Ca3Co3In (space group Pm, monoclinic); PBE; unit cell volume: 607.0 Å³; number of atoms in the cell: 28
In2GaAsSb2 (space group P3m1, trigonal); PBEsol; unit cell volume (12 atoms): 365.2 Å³
K2ScO6Cl (space group Fm-3m); SCAN+rVV10; unit cell volume (40 atoms): 439.5 Å³
Ti2Br3ClI2 (space group Pm, monoclinic); rev-vdW-DF2; unit cell volume: 239.4 Å³; number of formula units Z: 1